DFT results

formula & space group & case & method & remark & result \\
\hline
Sr2Zr3O8 & No. 12 & strontium-on-zirconium antisite (Sr_{Zr}), 4h site at (0, 0.26, 0.5) & r²SCAN with HSE06 band edges & - & ZPL of the conduction-band-to-defect transition (initial charge state -1) 3.84 eV; lattice relaxation energy for electron capture by the -1 charge state 1.29 eV; average vibrational quantum for electron capture by a centre of charge -1 48 meV; lower bound to the Huang-Rhys S factor for electron capture at a centre in charge state -1 26.8; classical barrier for electron capture by multiphonon emission at a center of charge -1 1.27 eV; PL band maximum ħω_max for radiative capture of a CBM electron in charge state -1 2.55 eV \\
post-perovskite magnesium metagermanate & No. 63 & nitrogen at the oxygen position (N_{O}), crystallographic site 8f, atomic coordinates (0, 0.37, 0.56) & r²SCAN with HSE06 band edges & - & ZPL energy for hole capture by the -1 charge state 2.72 eV; Franck-Condon shift d_FC for capture of a hole by a center of charge -1 1.39 eV; ⟨ħω⟩ (h⁺ capture, initial q = -1) 60 meV; lower bound on the Huang–Rhys factor S for hole capture in charge state -1 23.3; classical hole capture barrier from the configuration coordinate diagram (initial charge -1) 0.32 eV; photoluminescence peak energy for radiative recombination of a valence-band hole with the defect in charge state -1 1.33 eV \\
Sr2CaMoO6 & P21/c & Li on Sr's site & r²SCAN with HSE06 band edges & - & ZPL of the conduction-band-to-defect transition (initial charge state 0) 2.49 eV; lattice relaxation energy for electron capture by the 0 charge state 1.42 eV; average vibrational quantum for electron capture by a centre of charge 0 53 meV; lower bound to the Huang-Rhys S factor for electron capture at a centre in charge state 0 26.6; classical barrier for electron capture by multiphonon emission at a center of charge 0 0.20 eV; PL band maximum ħω_max for radiative capture of a CBM electron in charge state 0 1.08 eV \\
LiNbO3-type magnesium titanate & - & fluorine at the oxygen position (F_{O}) & r²SCAN with HSE06 band edges & further charges may be stable & ZPL energy for hole capture by the 0 charge state 4.12 eV; Franck-Condon shift d_FC for capture of a hole by a center of charge 0 0.92 eV; ⟨ħω⟩ (h⁺ capture, initial q = 0) 81 meV; lower bound on the Huang–Rhys factor S for hole capture in charge state 0 11.3; classical hole capture barrier from the configuration coordinate diagram (initial charge 0) 2.78 eV; photoluminescence peak energy for radiative recombination of a valence-band hole with the defect in charge state 0 3.20 eV \\